Q: What does r2SCAN give for B1 H2 O5 V1 (P$\bar{1}$, #2)?
A: The cell volume (18 atoms) is 165.1 Å³.